Computed values

| Formula | Symmetry | Functional | Result |
|---|---|---|---|
| C14H12N6O6Zn | P21/c | r2SCAN+rVV10 | conventional cell volume 700.4 Å³; number of atoms in the cell 78; volume per atom 8.980 Å³ |
| GeC | P42/mnm | LAK | unit cell volume 103.9 Å³; number of atoms in the cell 8; volume per atom 12.99 Å³ |